Computed values

compound	symmetry	theory	result
La6SnAs4	Cmcm	r²SCAN+rVV10	field gradient Vzz (Sn) -8.38 ×10²¹ V/m²; field gradient's asymmetry (Sn) 0.48
Sr3Zn3Bi	P6_3/m	r2SCAN	field gradient Vzz (Sr) 7.39 ×10²¹ V/m²; field gradient's asymmetry (Sr) 0.54; quadrupole coupling size (Sr) 54.5 MHz; highest NQR line (Sr) 8.86 MHz; field gradient Vzz (Bi) -43.2 ×10²¹ V/m²; field gradient's asymmetry (Bi) 0.00
In2CrVO6	R3	r²SCAN+U	field gradient Vzz (Cr) 0.21 ×10²¹ V/m²; field gradient's asymmetry (Cr) 0.00; quadrupole coupling size (Cr) 0.749 MHz; highest NQR line (Cr) 0.375 MHz; field gradient Vzz (V) 8.32 ×10²¹ V/m²; field gradient's asymmetry (V) 0.00
La3YN4	Pm-3m	r2SCAN	field gradient Vzz (La) 0.20 ×10²¹ V/m²; field gradient's asymmetry (La) 0.00; quadrupole coupling size (La) 1.02 MHz; highest NQR line (La) 0.218 MHz; field gradient Vzz (Y) 0.00 ×10²¹ V/m²
MgFeAlO4	P4122	r²SCAN+U	field gradient Vzz (Al) -0.53 ×10²¹ V/m²; field gradient's asymmetry (Al) 0.21; quadrupole coupling size (Al) 1.87 MHz; highest NQR line (Al) 0.555 MHz
TlYCu2F8	I422	r²SCAN+U	field gradient Vzz (Tl) 8.47 ×10²¹ V/m²; field gradient's asymmetry (Tl) 0.00; field gradient Vzz (Y) 3.26 ×10²¹ V/m²; field gradient's asymmetry (Y) 0.00; field gradient Vzz (Cu) -16.6 ×10²¹ V/m²; field gradient's asymmetry (Cu) 0.06
YCuTe2	P3m1	r²SCAN+rVV10	field gradient Vzz (Y) -0.024 ×10²¹ V/m²; field gradient's asymmetry (Y) 0.00; field gradient Vzz (Cu) -0.77 ×10²¹ V/m²; field gradient's asymmetry (Cu) 0.00; quadrupole coupling size (Cu) 4.08 MHz; highest NQR line (Cu) 2.04 MHz
Pb2CdOsO6	P2_1/c	r2SCAN	field gradient Vzz (Pb) -12.0 ×10²¹ V/m²; field gradient's asymmetry (Pb) 0.42; field gradient Vzz (Cd) -2.50 ×10²¹ V/m²; field gradient's asymmetry (Cd) 0.53
LaAg(CO3)2	C2/c	r2SCAN	field gradient Vzz (C) 2.88 ×10²¹ V/m²; field gradient's asymmetry (C) 0.12
Ca2ScCrO6	P21/c	r²SCAN+U	field gradient Vzz (Ca) -2.26 ×10²¹ V/m²; field gradient's asymmetry (Ca) 0.23; quadrupole coupling size (Ca) 2.23 MHz; highest NQR line (Ca) 0.476 MHz; field gradient Vzz (Sc) 2.77 ×10²¹ V/m²; field gradient's asymmetry (Sc) 0.32
Ca2InSbN	P4/mmm	r2SCAN	field gradient Vzz (N) 8.66 ×10²¹ V/m²; field gradient's asymmetry (N) 0.00; quadrupole coupling size (N) 4.28 MHz; highest NQR line (N) 3.21 MHz
Mg3Rh3CuGa2	P-62m	r2SCAN	field gradient Vzz (Mg) 0.60 ×10²¹ V/m²; field gradient's asymmetry (Mg) 0.03; quadrupole coupling size (Mg) 2.89 MHz; highest NQR line (Mg) 0.866 MHz; field gradient Vzz (Rh) -6.47 ×10²¹ V/m²; field gradient's asymmetry (Rh) 0.68
Ta6VMn5	Cmmm	r2SCAN	field gradient Vzz (V) -0.35 ×10²¹ V/m²; field gradient's asymmetry (V) 0.96; quadrupole coupling size (V) 0.440 MHz; highest NQR line (V) 0.085 MHz
Ca2ScTaO6	P21/c	r2SCAN	field gradient Vzz (Ca) -2.33 ×10²¹ V/m²; field gradient's asymmetry (Ca) 0.20; quadrupole coupling size (Ca) 2.30 MHz; highest NQR line (Ca) 0.491 MHz; field gradient Vzz (Sc) 0.63 ×10²¹ V/m²; field gradient's asymmetry (Sc) 0.90
Zr2V3Ru	R-3m	r2SCAN	field gradient Vzz (Zr) -0.38 ×10²¹ V/m²; field gradient's asymmetry (Zr) 0.31; quadrupole coupling size (Zr) 1.61 MHz; highest NQR line (Zr) 0.475 MHz; field gradient Vzz (V) -1.42 ×10²¹ V/m²; field gradient's asymmetry (V) 0.08
Sc3Ni2PdSn3	P-62m	r2SCAN	field gradient Vzz (Sc) -1.10 ×10²¹ V/m²; field gradient's asymmetry (Sc) 0.13; quadrupole coupling size (Sc) 5.86 MHz; highest NQR line (Sc) 1.25 MHz; field gradient Vzz (Ni) 2.25 ×10²¹ V/m²; field gradient's asymmetry (Ni) 0.00